Calculated properties

[r²SCAN + spin-orbit coupling] Sr4SbAsO (I4mm): spin-orbit-induced spin splitting in the valence band = 0.00 meV, spin-orbit-induced spin splitting in the conduction band = 0.00 meV
[HSE06 hybrid DFT] Ni2Rh3Hf3B (P-62m), neutral Hf_{Rh}, 27-atom cell, from the pure elements (remark: doubtful: it includes the strain energy of another functional's geometry): E_f = 2.60 eV
[r²SCAN+rVV10] alpha-cesium chloride: energy above hull (E_hull) = 0.0 meV per atom, cohesive energy E_c = 3.39 eV/atom, volumetric mass density = 4.10 g/cm3 [measured: cohesive energy 3.36 eV per atom (enthalpy of atomization), density 3.99 g/cm³ (cubic)]
[r2SCAN meta-GGA] Sn2GaTi5 (I4/mcm): calculated band gap with SOC = 0.00 eV
[r²SCAN+rVV10] C14H18N12NiO8 (P-1): electron occupation of the 3d subshell per nickel atom = 8.3, Ni 3d-band center vs. VBM (occupied states) = -1.28 eV, electron occupation of the 2p subshell per carbon atom = 2.4, C 2p-band center vs. VBM (occupied states) = -6.02 eV, electron occupation of the 2p subshell per oxygen atom = 4.9, O 2p-band center vs. VBM (occupied states) = -4.02 eV
[r²SCAN+U] PtMnAsO6 (C2/c): average phonon frequency of the Mn atoms = 233 1/cm, average phonon frequency of the Pt atoms = 208 1/cm, average phonon frequency of the As atoms = 296 1/cm, average phonon frequency of the O atoms = 495 1/cm
[r2SCAN meta-GGA] HfCu4Se4 (I-42m): vibrational Helmholtz free energy at 50 K = 25 meV per atom, vibrational Helmholtz free energy at 100 K = 19 meV per atom, vibrational Helmholtz free energy at 200 K = -4 meV per atom, vibrational Helmholtz free energy at 298 K = -39 meV per atom, vibrational Helmholtz free energy at 600 K = -190 meV per atom, vibrational Helmholtz free energy at 1000 K = -450 meV per atom
[rVV10] AsSeBr (P2_1/m) (remark: without LO-TO splitting): highest-frequency Γ mode without LO–TO splitting = 237 1/cm
[r²SCAN + spin-orbit coupling] KCuHfS3 (Cmcm) (remark: The undoped crystal's own electrons and holes change the coefficient by 10 μV/K or more up to 10¹⁸ per cm³ at 900 K, and the second set's often at heavier doping and lower temperature too. Those values hang on the gap, and on giving electrons and holes the same relaxation time. r2SCAN usually makes a gap too narrow. HSE06 gives these bands a gap of 1.64 eV): S_undoped(600 K) = -25 μV K⁻¹, S_undoped(900 K) = -45 μV K⁻¹
[r²SCAN with HSE06 band edges] barium tetragermanate-type BaSi4O9 (P321), O_{i}, in the growth that favours it most: ΔE_f(q = +2) with the Fermi energy at the VBM = 1.12 eV, ΔE_f(q = +1) with the Fermi energy at the VBM = 2.46 eV, ΔE_f(q = 0) with the Fermi energy at the VBM = 3.18 eV, ΔE_f(q = -1) with the Fermi energy at the VBM = 6.51 eV, ΔE_f(q = -2) with the Fermi energy at the VBM = 11.30 eV
[r²SCAN with HSE06 band edges] BiBa2O4 (P1), v_{Ba}, site 1a at 0 0 0, in the growth that favours it most (remark: further charges may be stable): ΔE_f(q = -2) with the Fermi energy at the VBM = 1.44 eV
[r2SCAN meta-GGA] Al6WHf (P4/mmm): unscreened free-carrier plasma energy ħω_p = 2.94 eV, minimum principal-axis bare plasma energy ħω_p,min = 2.54 eV, position of the lowest plasmon resonance = 17.75 eV, α_s (opaque sample) = 47 %, luminous transmittance of a 10 nm thick film = 17 %, hyperbolic spectral bandwidth Δ(ħω) = 0.00 eV
[r²SCAN+rVV10] Sn3Sb (P4/mmm): unscreened free-carrier plasma energy ħω_p = 8.77 eV, minimum principal-axis bare plasma energy ħω_p,min = 8.42 eV, position of the lowest plasmon resonance = 14.26 eV, −ε_1/ε_2 at 633 nm = 2.6, α_s (opaque sample) = 11 %, luminous transmittance of a 10 nm thick film = 17 %
[r²SCAN+rVV10] a-Hf0.53Mg0.47Ox (remark: a learned potential made the glass): gravimetric density = 7.266 g/cm3, Young's modulus E = 148.233 GPa, average number of nearest neighbors per cation = 5.718, mean bond length = 2.078 angstrom, formation energy E_f = -3.419 eV/atom
[r2SCAN meta-GGA] molybdenum mononitride (P6_3/mmc): plasma frequency ω_p = 6.8 eV, rms Fermi velocity √⟨v_F²⟩ = 0.72 ×10⁶ m/s, logarithmic average phonon frequency ω_log = 26 meV, α²F(ω)/ω-weighted RMS phonon energy = 35 meV, λ⟨ω²⟩ = 950 meV², phonon energy at 50% of the integrated e-ph coupling strength λ = 22 meV
[r²SCAN+rVV10] SbSe2 (C2/m): formation energy from the elements = -0.21 eV/atom
[r2SCAN meta-GGA] K3AsF6 (P2_1/c): volume per atom = 17.5 Å3/atom
[r²SCAN+U] W3BaO9 (Pmma): Ba 5d PDOS at E_F (states/eV/Ba atom) = 0.007, W 5d PDOS at E_F (states/eV/W atom) = 0.34, O 2p PDOS at E_F (states/eV/O atom) = 0.022
[r2SCAN meta-GGA] Ba2Ag2Au15 (R-3m): smallest silver–silver separation d_min = 2.74 angstrom, smallest gold–gold separation d_min = 2.79 angstrom, shortest Ba–Au bond length = 3.42 angstrom
[r2SCAN meta-GGA] amorphous aluminum yttrium oxide (Y/(Al+Y) = 0.4) (remark: a learned potential made the glass): static relative permittivity = 13.3
[r²SCAN+rVV10 with HSE06 band edges] Ag3SbSe2S2 (C2), F_{Se}, in the growth that favours it most: ΔE_f(q = +1) with the Fermi energy at the VBM = 0.57 eV, ΔE_f(q = -1) with the Fermi energy at the VBM = 2.05 eV
[r2SCAN meta-GGA] Sn3Mg5Cs2 (I4/mmm): L* = 80, a* (CIELAB colour) = -4, yellowness (b*) = 0.00, C* = 4
[r2SCAN meta-GGA] Ni3YSi2 (C2/m): Y 4d PDOS at E_F (states/eV/Y atom) = 0.48, Ni 3d PDOS at E_F (states/eV/Ni atom) = 0.49, Si 3p PDOS at E_F (states/eV/Si atom) = 0.32
[r2SCAN meta-GGA] Ga2RhZr (Cmcm): Zr 4d PDOS at E_F (states/eV/Zr atom) = 0.80, Rh 4d PDOS at E_F (states/eV/Rh atom) = 0.42, Ga 4s PDOS at E_F (states/eV/Ga atom) = 0.016, Ga 4p PDOS at E_F (states/eV/Ga atom) = 0.20